Q: What does PET-OMAD-S+D3(BJ) (machine-learned potential) give for trigonal Al₃Ga₂InAs₆ (P3m1) (+3% biaxial strain in the (0001) plane) (remark: without LO-TO splitting)?
A: The highest zone-center phonon frequency is 362 cm⁻¹.

Q: What does PET-MAD-S 1.6 (machine-learned potential) give for tetragonal InCu₃Ba (I4mm) (remark: without LO-TO splitting)?
A: The highest zone-center phonon frequency is 168 cm⁻¹.